Computed values

At the DFT (PBEsol) level, SrMnWO6 in P312 shows a unit cell volume of 118.9 Å³, a number of formula units Z of 1 and a volume per atom of 13.22 Å³.
At the PET-OMAD-S (machine-learned potential) level, Y2Zn2In in P4/mbm shows a unit cell volume (Z = 2) of 218.9 Å³.
According to DFT (PBEsol), La3NTe in Pnma has a unit cell volume (20 atoms) of 513.0 Å³.
According to DFT (r2SCAN), AgGaTe2 in P-4m2 has a unit cell volume (4 atoms) of 122.7 Å³ and a volume per atom of 30.68 Å³.
According to HSE06+D3, AlB2-type TbB2 has a unit cell volume of 35.37 Å³, a number of atoms in the cell of 3 and a volume per atom of 11.79 Å³.
According to DFT-LDA, Ni6CuAgAl8 in Cmmm has a unit cell volume of 380.7 Å³, a number of atoms in the cell of 32 and a volume per atom of 11.90 Å³.
At the r²SCAN-L level, Mo6SnPt in Pm-3 shows a unit cell volume of 129.5 Å³ and a number of atoms in the cell of 8.
According to DFT (PBE), HfO2 in Pca21 has a unit cell volume (Z = 4) of 136.8 Å³.
At the PBEsol+D3(BJ)-ATM level, HfTiIrAl8 in I4/mmm shows a unit cell volume (Z = 4) of 697.6 Å³.
At the DFT (PBE) level, orthorhombic perovskite SrHfO3 in Pnma shows a unit cell volume (Z = 4) of 279.2 Å³ and a volume per atom of 13.96 Å³.
At the GFN1-xTB (tight binding) level, ordered In0.6Al0.4P in I-4m2 shows a unit cell volume (20 atoms) of 487.6 Å³.
According to PET-OMat-S+D3(BJ) (machine-learned potential), NaLi2Sb in Fm-3m has a unit cell volume of 292.9 Å³ and a number of formula units Z of 4.
According to r²SCAN+SOC, NiAs-type IrSn has a unit cell volume (Z = 2) of 77.85 Å³ and a volume per atom of 19.46 Å³.
According to BEEF-vdW, ZrRuSi in Pnma has a unit cell volume (Z = 4) of 195.4 Å³.
At the DFT (r2SCAN) level, WCrSi4 in C2/m shows a unit cell volume (12 atoms) of 151.0 Å³.
At the LAK level, Heusler-type Mn3Si shows a unit cell volume of 222.2 Å³, a number of formula units Z of 4 and a volume per atom of 13.89 Å³.
According to DFT (r2SCAN), V5Cr4 in I4/mmm has a unit cell volume of 221.2 Å³ and a number of formula units Z of 2.
At the hybrid DFT (HSE06) level, TaW2B6 in R-3m shows a unit cell volume (hexagonal axes, Z = 3) of 238.7 Å³.
At the DFT-LDA level, A15 V3Ga in Pm-3n shows a unit cell volume (Z = 2) of 102.8 Å³ and a volume per atom of 12.85 Å³.
According to MACE-MPA-0 (machine-learned potential), HfNbC2 in Fd-3m has a unit cell volume of 762.3 Å³ and a number of formula units Z of 16.
According to PET-OMAD-S (machine-learned potential), Ca2CN2Cl2 in C2/m has a unit cell volume (14 atoms) of 249.0 Å³ and a volume per atom of 17.79 Å³.
According to DFT (r2SCAN), Tl3ReO6 in P-1 has a unit cell volume of 383.2 Å³, a number of formula units Z of 2 and a volume per atom of 19.16 Å³.
According to DFT (PBEsol), Pd3InSnSe2 in R-3m has a unit cell volume (hexagonal axes, Z = 3) of 404.8 Å³ and a volume per atom of 19.28 Å³.
According to PET-MAD-S 1.6 (machine-learned potential), AlGaAs2 in Cm has a unit cell volume of 549.6 Å³, a number of formula units Z of 6 and a volume per atom of 22.90 Å³.